DFT results

Q: What does PBEsol give for LaSeO3F (space group P-1)?
A: The unit cell volume is 229.4 Å³ and the number of formula units Z is 2.

Task: estimate the r2SCAN result for LaHf2Pd9 (space group P4/mmm, tetragonal).
Answer: unit cell volume (Z = 1) 199.8 Å³

Q: What does PBEsol give for ordered Hg0.5Zn0.5O (space group P3m1, trigonal)?
A: The unit cell volume is 169.6 Å³ and the number of atoms in the cell is 12.

Task: estimate the r2SCAN+rVV10 result for thallium antimony sulfide (space group R-3m, rhombohedral).
Answer: unit cell volume (hexagonal axes) 305.6 Å³ and number of formula units Z 3